## K2Au2SnS4 in P-1, electrons
HSE06+SOC results
(PF/τ)_max (300 K): 3.2 ×10¹⁰ W/(m K² s)
(PF/τ)_max (600 K): 8.8 ×10¹⁰ W/(m K² s)
(PF/τ)_max (900 K): 14 ×10¹⁰ W/(m K² s)

## CoGa2 in P4/mmm
rMGGAC results
density of states within about 0.2 eV of the Fermi energy: 0.510 states/eV per atom
average Fermi velocity: 5.584 10⁵ m/s